Calculated properties

Within DFT (r2SCAN), CaAg2Au (Cmcm) is found to have an energy above hull of 43 meV/atom, a cohesive energy of 3.20 eV/atom, a states at Fermi level of 0.32 per eV per atom, an unenhanced Sommerfeld coefficient of 3.00 mJ/(mol K²), a density of 8.75 g/cm³ and a formation energy with spin-orbit coupling of -0.391 eV/atom.